DFT results

AlV2O4 (space group Cm, No. 8) | a test of r2SCAN+U's magnetic order (no splitting calculated) (remark: not an altermagnet) | average altermagnetic spin splitting (HSE06): 0.000 eV